| crystal | symmetry | theory | result |
|---|---|---|---|
| MnK2Sb2Se6 | C2/m, no. 12 | r2SCAN+rVV10 | electrons per atom (filled shells, K 3p) 6.0; band centre from the Fermi level (filled shells, K 3p) -14.28 eV; electrons per atom (filled shells, Mn 3d) 5.3; band centre from the Fermi level (filled shells, Mn 3d) -3.32 eV; electrons per atom (filled shells, Sb 5s) 1.8; band centre from the Fermi level (filled shells, Sb 5s) -8.65 eV |
| Pt2La2GeAs | P-6m2, no. 187 | r²SCAN | electrons per atom (filled shells, La 5d) 1.9; band centre from the Fermi level (filled shells, La 5d) -2.74 eV; electrons per atom (filled shells, La 4f) 0.2; band centre from the Fermi level (filled shells, La 4f) -1.81 eV; electrons per atom (filled shells, Pt 5d) 9.0; band centre from the Fermi level (filled shells, Pt 5d) -3.37 eV |
| C6H10Ba2O12S2 | P21/m, no. 11 | r2SCAN+rVV10 | electrons per atom (filled shells, O 2p) 5.0; band centre from the valence band top (filled shells, O 2p) -3.96 eV; electrons per atom (filled shells, S 3p) 1.4; band centre from the valence band top (filled shells, S 3p) -7.34 eV |
| SnAl2Ga4 | P-1, no. 2 | r²SCAN | electrons per atom (filled shells, Ga 4s) 1.2; band centre from the Fermi level (filled shells, Ga 4s) -5.70 eV; electrons per atom (filled shells, Ga 4p) 2.0; band centre from the Fermi level (filled shells, Ga 4p) -4.08 eV; electrons per atom (filled shells, Al 3p) 1.9; band centre from the Fermi level (filled shells, Al 3p) -4.84 eV |
| ZnAlF5·2H2O | Imma, no. 74 | r²SCAN | electrons per atom (filled shells, Zn 3d) 10; band centre from the valence band top (filled shells, Zn 3d) -2.70 eV; electrons per atom (filled shells, Al 3p) 0.5; band centre from the valence band top (filled shells, Al 3p) -4.17 eV; electrons per atom (filled shells, O 2p) 5.1; band centre from the valence band top (filled shells, O 2p) -3.12 eV |
| UBr2F2 | C2/m, no. 12 | r2SCAN+rVV10 | electrons per atom (filled shells, U 6d) 1.4; band centre from the valence band top (filled shells, U 6d) -4.46 eV; electrons per atom (filled shells, U 5f) 2.7; band centre from the valence band top (filled shells, U 5f) -0.84 eV; electrons per atom (filled shells, Br 4p) 5.2; band centre from the valence band top (filled shells, Br 4p) -2.35 eV |
| YRh2In2 | P21/m | r²SCAN | electrons per atom (filled shells, Y 4d) 1.9; band centre from the Fermi level (filled shells, Y 4d) -2.58 eV; electrons per atom (filled shells, Rh 4d) 8.5; band centre from the Fermi level (filled shells, Rh 4d) -2.15 eV; electrons per atom (filled shells, In 5s) 1.1; band centre from the Fermi level (filled shells, In 5s) -6.08 eV |
| BaAmP2O8 | C2/c, no. 15 | r²SCAN | electrons per atom (filled shells, Ba 5p) 6.0; band centre from the valence band top (filled shells, Ba 5p) -10.41 eV; electrons per atom (filled shells, Am 6d) 1.3; band centre from the valence band top (filled shells, Am 6d) -4.08 eV; electrons per atom (filled shells, Am 5f) 5.8; band centre from the valence band top (filled shells, Am 5f) -1.26 eV |
| Sc4PS4 | I4/m, no. 87 | r²SCAN | electrons per atom (filled shells, Sc 3d) 1.8; electrons per atom (filled shells, P 3p) 4.0; band centre from the Fermi level (filled shells, P 3p) -2.40 eV; electrons per atom (filled shells, S 3p) 4.8; band centre from the Fermi level (filled shells, S 3p) -4.57 eV |
| Bi5Pd3Sr2 | Cmc21, no. 36 | r2SCAN+rVV10 | electrons per atom (filled shells, Pd 4d) 9.4; band centre from the Fermi level (filled shells, Pd 4d) -3.13 eV; electrons per atom (filled shells, Bi 6s) 1.8; band centre from the Fermi level (filled shells, Bi 6s) -11.14 eV; electrons per atom (filled shells, Bi 6p) 3.5; band centre from the Fermi level (filled shells, Bi 6p) -3.06 eV |
| Mn2BaAs2 | I4/mmm, no. 139 | r²SCAN | electrons per atom (filled shells, As 4p) 4.6; band centre from the valence band top (filled shells, As 4p) -2.71 eV |
| Pt4CrY2Ge3 | P-4m2, no. 115 | r²SCAN | electrons per atom (filled shells, Ge 4s) 1.4; band centre from the Fermi level (filled shells, Ge 4s) -9.62 eV; electrons per atom (filled shells, Ge 4p) 3.0; band centre from the Fermi level (filled shells, Ge 4p) -4.09 eV |
| Ti8C3As2N3 | P-3m1, no. 164 | r²SCAN | electrons per atom (filled shells, Ti 3d) 2.7; band centre from the Fermi level (filled shells, Ti 3d) -3.18 eV; electrons per atom (filled shells, C 2p) 3.4; band centre from the Fermi level (filled shells, C 2p) -3.36 eV; electrons per atom (filled shells, As 4s) 1.6; band centre from the Fermi level (filled shells, As 4s) -11.61 eV |
| InPTe4 | P-42c, no. 112 | r2SCAN+rVV10 | electrons per atom (filled shells, Te 5s) 1.8; band centre from the valence band top (filled shells, Te 5s) -10.40 eV; electrons per atom (filled shells, Te 5p) 4.2; band centre from the valence band top (filled shells, Te 5p) -2.05 eV |
| SnCuNiSc | F-43m, no. 216 | r²SCAN | electrons per atom (filled shells, Sc 3d) 2.1; band centre from the Fermi level (filled shells, Sc 3d) -2.34 eV; electrons per atom (filled shells, Ni 3d) 9.0; band centre from the Fermi level (filled shells, Ni 3d) -1.76 eV; electrons per atom (filled shells, Cu 3d) 9.7; band centre from the Fermi level (filled shells, Cu 3d) -3.58 eV |
| IrRhYGe2 | P4/nmm, no. 129 | r²SCAN | electrons per atom (filled shells, Y 4d) 2.0; band centre from the Fermi level (filled shells, Y 4d) -2.71 eV; electrons per atom (filled shells, Rh 4d) 8.4; band centre from the Fermi level (filled shells, Rh 4d) -2.97 eV; electrons per atom (filled shells, Ir 5d) 8.1; band centre from the Fermi level (filled shells, Ir 5d) -3.17 eV |